DFT results

## Li2BaCaBi2 (space group P-3m1)
PET-OMat-S (machine-learned potential) results
cell volume V: 179.2 Å³
number of formula units Z: 1
volume per atom: 29.87 Å³

## Sc6PBi5 (space group C2/m)
r²SCAN results
cell volume V (24 atoms): 616.2 Å³
volume per atom: 25.68 Å³

## TiCrC (space group P3m1)
PBE results
cell volume V (Z = 1): 33.88 Å³

## ZnSiN2 (space group R3m)
PBEsol+D3(BJ) results
cell volume V (hexagonal axes, 12 atoms): 123.2 Å³

## ScAsTe (space group Pnma)
r²SCAN results
cell volume V (Z = 4): 270.7 Å³

## MgY2Al (space group Fm-3m)
AM05 results
cell volume V: 389.9 Å³
number of formula units Z: 4
volume per atom: 24.37 Å³

## Cs2PdF6 (space group P-3m1)
PBEsol results
cell volume V (9 atoms): 165.5 Å³

## ZrO2 (space group C2/m)
PBEsol results
cell volume V (Z = 6): 265.0 Å³
volume per atom: 14.72 Å³

## Al2B2PSb3 (space group P1)
r²SCAN results
cell volume V (Z = 1): 171.1 Å³
volume per atom: 21.39 Å³

## Ba2STe (space group R-3m)
PBEsol results
cell volume V (hexagonal axes): 438.9 Å³
number of formula units Z: 3

## Ga3AlO6 (space group Ia-3)
r²SCAN results
cell volume V: 772.0 Å³
number of formula units Z: 8
volume per atom: 9.650 Å³

## LuLaB8 (space group Pmc2_1)
PBEsol results
cell volume V (20 atoms): 205.6 Å³

## body-centered cubic Co
PBEsol results
cell volume V (2 atoms): 21.38 Å³

## RuMnPtNi (space group Pmmm)
vdW-DF-cx results
cell volume V (Z = 1): 50.95 Å³
volume per atom: 12.74 Å³

## URuB4 (space group Cmmm)
PBE results
cell volume V: 242.2 Å³
number of atoms in the cell: 24

## GaAg3 (space group Pm-3m)
r²SCAN results
cell volume V: 67.69 Å³
number of atoms in the cell: 4